Calculated properties

Sc6FeTe2 [P-62m, No. 189] by DFT (r2SCAN) -> cell volume per atom 22.0 Å³/atom
MoCoB [Pnma, No. 62] by the RPA on formation and cohesion (on PBEsol's orbitals) -> RPA cohesive energy 5.82 eV atom⁻¹